Computed values

We ran RPA@r2SCAN on PdTi4 (I4/mmm) and found that its formation energy is -0.23 eV/atom.
We ran r2SCAN+rVV10 on Sb2SeS2 (Pnma) and found that its gap slope with pressure is -294 meV/GPa, its calculated gap slope with log volume is 5.85 eV, its calculated least direct gap slope with log volume is 4.19 eV and its hydrostatic bulk modulus is 19.9 GPa.
We ran DFT-HSE06 on the Cu(i) defect in glassy Al25Si12.5O62.5 (remark: this method missed its lab check; a learned potential made the glass; HSE06 spreads holes too much in silica) and found that its standard deviation over sites of the vertical level above valence band (charge +2 to +1) is 0.40 eV, its standard deviation over sites of the vertical level above valence band (charge 0 to +1) is 0.52 eV, its standard deviation over sites of the vertical level above valence band (charge 0 to -1) is 0.11 eV and its standard deviation over sites of the vertical level above valence band (charge -1 to 0) is 0.76 eV.
We ran DFT-r2SCAN on Pd2CuAg (R3m) and found that its absorption of a small sphere in water (400 to 700 nm) is 20 μm²/μm³ and its absorption of a small sphere in water (700 to 1350 nm) is 5.1 μm²/μm³.
We ran r2SCAN+rVV10 on InSe (0001) [R3m] grown on Si (111) [Fd-3m] and found that its shortest distance across is 2.31 Å.
When BeCaPH (P3m1) is calculated with PET-OMAD-S (machine-learned potential), the bulk modulus is 70 GPa.
When Rb2Sr2(CO3)3 (I213) is calculated with DFT-r2SCAN, the quadrupole coupling size (Sr) is 43.2 MHz, the highest NQR line (Sr) is 7.20 MHz, the field gradient Vzz (C) is 3.02 ×10²¹ V/m² and the field gradient's asymmetry (C) is 0.05.
When AuPd6W (P4/mmm) is calculated with DFT-r2SCAN, the absorption of a small sphere in water (400 to 700 nm) is 9.4 μm²/μm³ and the absorption of a small sphere in water (700 to 1350 nm) is 2.2 μm²/μm³.
When p-type carriers in Ho2O2S (P-3m1) is calculated with r2SCAN + SOC, the highest power factor over relaxation time (with a coefficient of at least 100 microvolt per K, 300 K) is 11 ×10¹⁰ W/(m K² s).
When P-3m1 Ti2O(10-10) on P63/mmc AgAlO2(10-10) is calculated with r2SCAN+rVV10, the shortest distance across is 1.88 Å and the interface dipole is -0.22 eV.
When Rb2Fr2OAt2 (I4/mmm) is calculated with r2SCAN + SOC, the valence spin splitting is 0.00 meV, the valence spin splitting coefficient α is 0.00 eV Å, the conduction spin splitting is 0.00 meV and the conduction spin splitting coefficient α is 0.00 eV Å.
When Au5Ge2Sb2 (C2/m) is calculated with DFT-r2SCAN, the interband ε2 (3 eV) is 11 and the interband ε2 (5 eV) is 6.8.
When Ba2YC2O6F3 (Pbcn) is calculated with DFT-r2SCAN, the highest mode slope is 6.4 cm-1/GPa, the highest mode Gruneisen parameter is 0.30, the least Gruneisen parameter of modes from 50 cm-1 is -0.7 and the bulk modulus is 74 GPa.
We ran PBEsol+DMFT on full-Heusler Co2MnGe and found that its largest lasting moment of a d shell in the paramagnet is 3.369 μB and its largest instantaneous moment of a d shell is 3.555 μB.
When the C(N) defect in Nb2ZrN3 (R32) (16.7% C doping) is calculated with N12, the density of states within about 0.4 eV of the Fermi level is 0.385 states/eV per atom.
We ran GFN1-xTB (tight binding) on Ag7Ge (Fm-3m) and found that its longitudinal speed of sound in a polycrystal is 3.787 km/s, its transverse speed of sound in a polycrystal is 1.407 km/s and its elastic Debye temperature is 179.3 K.